{"formula": "Hf₂Rh₃Cd", "sg": "No. 123", "xc": "r2SCAN meta-GGA", "magnetic moment per formula unit [μB]": 0.00}
{"formula": "Na₃Cr₃Ti₂O₁₀", "sg": "No. 8", "xc": "r2SCAN meta-GGA", "magnetic moment per formula unit [μB]": 0.00}
{"formula": "Be₂SiO₄ (beryllium silicate)", "sg": "No. 122", "xc": "r2SCAN meta-GGA", "total magnetic moment per formula unit [μB]": 0.00}
{"formula": "CoAsTe", "sg": "No. 31", "xc": "r²SCAN+rVV10", "total spin moment [μB per formula unit]": 0.00}
{"formula": "KNi₂O₄", "sg": "No. 11", "xc": "r²SCAN+U", "remark": "the magnetic order is undecided", "net magnetic moment [μB/formula unit]": 1.00}
{"formula": "NaHf2N3", "sg": "P-3m1", "xc": "DFT (PBEsol)", "total magnetic moment [μB per formula unit]": 0.00}
{"formula": "NiBi₂O₄", "sg": "No. 135", "xc": "PBE+U", "total magnetic moment [μB/formula unit]": 0.00}
{"formula": "Mg₂Al₄Si₅O₁₈", "sg": "No. 66", "xc": "r2SCAN meta-GGA", "net magnetisation per formula unit [μB]": 0.00}
{"formula": "Sr2RuAlO6", "sg": "Fm-3m", "xc": "DFT-LDA", "remark": "not the ground state", "total spin moment per formula unit [μB]": 1.87}
{"formula": "Li₂PdAl", "sg": "No. 216", "xc": "r2SCAN meta-GGA", "magnetic moment [μB per formula unit]": 0.00}
{"formula": "SnSbAs", "sg": "P4/nmm", "xc": "r2SCAN meta-GGA", "total magnetic moment [μB per formula unit]": 0.00}
{"formula": "K₂Na₂Ba₃SrIr₁₂Ge₁₂", "sg": "No. 99", "xc": "r2SCAN meta-GGA", "net magnetic moment [μB per formula unit]": 0.00}
{"formula": "CoIr₁₄Ga₁₅Al", "sg": "No. 160", "xc": "r2SCAN meta-GGA", "remark": "the magnetic order is undecided", "magnetic moment per formula unit [μB]": 0.00}
{"formula": "ScNiCr₂O₆", "sg": "No. 146", "xc": "r2SCAN meta-GGA", "remark": "not the ground state", "net moment per formula unit [μB]": 7.0}
{"formula": "CeC3O6H3", "sg": "R3m", "xc": "DFT-LDA", "total magnetic moment [μB per formula unit]": 1.00}
{"formula": "CuScPN₃", "sg": "No. 9", "xc": "HSE06 hybrid DFT", "net magnetisation per formula unit [μB]": 0.00}